| Compound | Space group | Functional | Result |
|---|---|---|---|
| La2AuZn3Al4 | P-4m2 | DFT-r2SCAN | energy above hull (E_hull) 32 meV atom⁻¹; cohesive energy 3.57 eV/atom; D(E_F) 0.33 per eV per atom; γ_bare 7.8 mJ/(mol K²); density 6.43 g/cm^3; formation energy with SOC -0.570 eV/atom |
| TiReSe4 | P2/m | PBEsol+DMFT | Sommerfeld constant 8.670 mJ/(mol K²) |
| LaMgCu2 | Pmmn | DFT-r2SCAN | energy above hull (E_hull) 47 meV atom⁻¹; cohesive energy 3.49 eV/atom; D(E_F) 0.74 per eV per atom; γ_bare 7.00 mJ/(mol K²); density 5.79 g/cm^3 |
| AgRhAsO6 | P-31c | DFT-r2SCAN | energy above hull (E_hull) 103 meV atom⁻¹; cohesive energy 3.91 eV/atom; D(E_F) 0.48 per eV per atom; γ_bare 10.26 mJ/(mol K²); density 6.30 g/cm^3 |